Calculated properties

crystal, space group, functional, result
MgLaLuO4, #39, SevenNet-l3i5+D3(BJ) (machine-learned potential), unit cell volume (28 atoms) 358.1 Å³
Mo3ReS8, Pmm2, PBE+D3(BJ), unit cell volume (12 atoms) 206.1 Å³
Cu2ZnSnSeS3, #1, r2SCAN, unit cell volume (8 atoms) 164.8 Å³
lithium ozonide, #102, r²SCAN+rVV10, volume of the unit cell (Z = 2) 88.08 Å³; volume per atom 11.01 Å³
KTmO2, #166, OFR2, "volume of the unit cell (hexagonal axes, 12 atoms) 183.8 Å³"
Ta2Ti2VN5, #187, PET-OMat-S (machine-learned potential), volume of the unit cell (10 atoms) 100.6 Å³
BaMg4Ga4, #137, r2SCAN, unit cell volume (18 atoms) 421.4 Å³
Hf3InN, #221, MACE-MPA-0 (machine-learned potential), unit cell volume (Z = 1) 88.30 Å³; volume per atom 17.66 Å³
HfZrTiNi3PdAs4, #6, r2SCAN, unit cell volume (Z = 1) 175.0 Å³
Co3Cu, #187, PET-OMat-S (machine-learned potential), volume of the conventional unit cell 44.29 Å³; number of formula units Z 1
rutile TiO2, P42/mnm, r²SCAN0, cell volume (Z = 2) 61.08 Å³; volume per atom 10.18 Å³
CsCa4Hg2TlC16, #164, r²SCAN+rVV10, unit cell volume (24 atoms) 388.1 Å³; volume per atom 16.17 Å³